Pd2Pt3Zn2 (space group No. 12)
functional: r²SCAN
states at the Fermi level: 0.51 per eV per atom

Sr2FeRuO6 (space group No. 12), (20-1) facet, a half layer of Fe termination above SrO2, from the bulk band edges
functional: r2SCAN+U
surface electron affinity: 2.85 eV

LaAsTe(001) with an In4Se3(010) overlayer
functional: r2SCAN+rVV10 with HSE06 band edges
conduction offset (film less substrate): 0.23 eV

Mn3Ti3Te2O16 (space group No. 8)
functional: r2SCAN+U
magnetisation: 0.20 T

AuBi2As (space group R3m)
functional: PET-OMAD-S (machine-learned potential)
elastic constant C44: 27.75 GPa
Poisson's ratio (Hill average): 0.390

WGe2 (space group No. 139)
functional: r²SCAN
remark: metallic, and in good metals electrons carry most of the heat
electronic thermal conductivity by Wiedemann Franz at 300 K: 27 W/(m K)
bulk over shear modulus: 1.23
longitudinal sound speed: 5.75 km/s
transverse sound speed: 3.59 km/s
mean sound speed: 3.96 km/s
Debye temperature: 477 K
minimum lattice thermal conductivity: 1.2 W/(m K)

C26H32N8O6S2 (space group No. 2)
functional: r2SCAN+rVV10
field gradient Vzz (S): 6.27 ×10²¹ V/m²
field gradient's asymmetry (S): 0.28
quadrupole coupling size (S): 10.5 MHz
highest NQR line (S): 5.33 MHz

Pt5Pd3 (space group No. 166)
functional: HSE06
remark: doubtful: it includes the strain energy of another functional's geometry
energy of formation: -0.04 eV/atom